Computed values

Crystal & Space group & Theory & Ratio of absorption cross-section to particle volume for a small sphere suspended in water at wavelengths of 400 to 700 nm [μm²/μm³] & Ratio of absorption cross-section to particle volume for a small sphere suspended in water at wavelengths of 700 to 1350 nm [μm²/μm³] \\
\hline
ScNbCoRu & F-43m & r²SCAN & 8.8 & 4.6 \\
LaOsRhB2 & F222 & r²SCAN & 12 & 5.3 \\